the cubic CdSe (110)/CdZnTe₂ (100) [zincblende (110)] heterointerface, lattice match 2 was studied in HSE (remark: not checked against measurements), where its valence offset (film less substrate) equals -0.93 eV and its conduction offset (film less substrate) equals -1.08 eV.
monoclinic La₂NiPdCu (P2₁/m, no. 11) was studied in r²SCAN, where its electrons per atom (filled shells, La 5d) equals 2.3, its band centre from the Fermi level (filled shells, La 5d) equals -2.19 eV, its electrons per atom (filled shells, La 4f) equals 0.2, its band centre from the Fermi level (filled shells, La 4f) equals -1.94 eV, its electrons per atom (filled shells, Ni 3d) equals 8.9 and its band centre from the Fermi level (filled shells, Ni 3d) equals -1.87 eV.
orthorhombic CaLaPtZn (Amm2, no. 38) was studied in PBEsol+SOC, where its resistivity at 300 K (a) equals 45 μΩ cm, its resistivity at 300 K (b) equals 49 μΩ cm and its resistivity at 300 K (c) equals 51 μΩ cm.
monoclinic BaSrRhO₃ (C2/m, no. 12) was studied in HSE, where its density of states within about 0.4 eV of the Fermi level equals 0.255 states/eV per atom.
Within r²SCAN, tetragonal Ca₂Pd₅Au₂Bi (P4/mbm, no. 127) is found to have a bulk modulus of 105 GPa.
tetragonal Ba₄HfTi₃O₁₂ (I4mm, no. 107) was studied in r²SCAN, where its field gradient Vzz (Ba) equals 2.25 ×10²¹ V/m², its field gradient's asymmetry (Ba) equals 0.85, its quadrupole coupling size (Ba) equals 12.8 MHz, its highest NQR line (Ba) equals 7.14 MHz, its field gradient Vzz (Hf) equals 5.03 ×10²¹ V/m² and its field gradient's asymmetry (Hf) equals 0.00.
amorphous Hf₂₇.₆La₆.₉O₆₅.₅ was studied in r²SCAN (remark: a learned potential made the glass), where its static dielectric constant equals 21.201.
Within r2SCAN+U, triclinic Mn₅W(PO₄)₆ (P1, no. 1) is found to have an elastic constant (C45) of 9.1 GPa, an elastic constant (C46) of 2.5 GPa and an elastic constant (C56) of -2.7 GPa.